Calculated properties

- neptunium phosphide (Fm-3m): DFT (r2SCAN) volume of the unit cell (8 atoms) 191.0 Å³
- SnSi2GeO8 (Pm): DFT (PBE) volume of the unit cell 114.4 Å³, number of atoms in the cell 12
- SnY₂I₂ (R-3m): optB86b-vdW volume of the unit cell (hexagonal axes) 516.0 Å³, number of atoms in the cell 15
- MgRb₂I₃Cl (Immm): DFT (PBEsol) volume of the unit cell (Z = 2) 526.9 Å³
- BiLi₅I₄ (P2₁/m): r2SCAN+D4 volume of the unit cell (20 atoms) 636.8 Å³
- W₂V (C2/m): hybrid DFT (HSE06) volume of the unit cell (Z = 4) 178.3 Å³
- HfZnO₃ (R-3c): r2SCAN+rVV10 volume of the unit cell (hexagonal axes, Z = 6) 351.3 Å³
- Y₅Ge₃ (P6₃/mcm): DFT (r2SCAN) volume of the unit cell (16 atoms) 402.2 Å³
- wurtzite AlSb (P63mc): DFT (LDA) volume of the unit cell (4 atoms) 113.5 Å³, volume per atom 28.38 Å³
- Ge5Se5S (Cm): DFT (PBEsol) volume of the unit cell (Z = 2) 475.1 Å³, volume per atom 21.60 Å³
- PbHfN2 (Ima2): DFT (r2SCAN) volume of the unit cell (16 atoms) 288.6 Å³
- IrSbAs (P2₁/c): DFT (PBEsol) volume of the unit cell (Z = 4) 235.4 Å³
- CsCl-type cobalt monoaluminide: r2SCAN+rVV10 volume of the unit cell (2 atoms) 22.33 Å³
- AlIrTa (Imma): optPBE-vdW volume of the unit cell (12 atoms) 188.0 Å³
- TaRb₃Te₄ (I-43m): DFT (PBEsol) volume of the unit cell 657.2 Å³, number of formula units Z 2
- V₃NP (I4/mcm): MACE-MPA-0 (machine-learned potential) volume of the unit cell (20 atoms) 233.0 Å³
- GaAlAg₄Pd₄ (Cmmm): DFT (PBEsol) volume of the unit cell (20 atoms) 303.2 Å³, volume per atom 15.16 Å³
- wolframite-type scandium orthotantalate: DFT (r2SCAN) volume of the unit cell (12 atoms) 139.8 Å³
- MnLaSi (P4/nmm): DFT (r2SCAN) volume of the unit cell 133.1 Å³, number of atoms in the cell 6
- LaNiSn2 (Cmcm): DFT (r2SCAN) volume of the unit cell 377.0 Å³, number of atoms in the cell 16
- V4CN3 (Pmmm): GFN1-xTB (tight binding) volume of the unit cell (8 atoms) 67.33 Å³
- In₄GeS₃ (Pmmn): PET-OMat-S (machine-learned potential) (remark: doubtful: it relaxed to a cell whose proportions differ from the given one's by over 8%) volume of the unit cell (16 atoms) 440.4 Å³
- Bi₂Au₆In₃Sb (Cm): SevenNet-l3i5 (machine-learned potential) volume of the unit cell (24 atoms) 592.1 Å³
- Pt3Ni3GeSi5 (P4mm): hybrid DFT (HSE06) volume of the unit cell 158.5 Å³, number of formula units Z 1
- V₃WSeTe₇ (Pm): r2SCAN+rVV10 volume of the unit cell (12 atoms) 290.3 Å³
- Sc2CF2 (P-3m1): DFT (r2SCAN) volume of the unit cell (5 atoms) 62.70 Å³
- NbTaP₂ (Pmm2): DFT (PBEsol) volume of the unit cell (4 atoms) 62.24 Å³
- AlCu₂ (Cmc2₁): DFT (LDA) volume of the unit cell (12 atoms) 147.2 Å³
- As₂P₁₂Se₆ (P1): r2SCAN+D4 volume of the unit cell 512.8 Å³, number of atoms in the cell 20
- Y3Cu4Ge4 (Immm): PET-OMat-S (machine-learned potential) volume of the unit cell 389.8 Å³, number of atoms in the cell 22
- pyrochlore Mn₂Tm₂O₇: DFT (r2SCAN) volume of the unit cell 940.7 Å³, number of atoms in the cell 88, volume per atom 10.69 Å³
- SnHfSe4 (P-42c): DFT (r2SCAN) volume of the unit cell 383.6 Å³, number of atoms in the cell 12